Within SevenNet-0 (machine-learned potential), the magnesium tin oxide MgSnO2 (P3m1, No. 156) is found to have a volume of the unit cell (Z = 2) of 137.2 Å³.